Simulation summary

Crystal	Symmetry	Method	Result
CsRb2TcBr8	P2/m	r2SCAN+rVV10	shortest Tc–Br bond length 2.52 Å; Br–Br nearest-neighbor distance 2.95 Å; shortest Rb–Br bond length 3.31 Å; shortest Cs–Br bond length 3.85 Å
Ti₂Pt₂Au	P4/mbm, No. 127	DFT (r2SCAN)	shortest Ti–Pt bond length 2.59 Å; shortest Pt–Au bond length 2.92 Å
calcium lanthanum sulphide	I4̄2d, No. 122	DFT (r2SCAN)	shortest Ca–S bond length 2.88 Å; shortest La–S bond length 2.90 Å
Sr₂Pd₃Al₉	C2/c, No. 15	DFT (r2SCAN)	shortest Pd–Al bond length 2.63 Å; shortest Sr–Al bond length 3.12 Å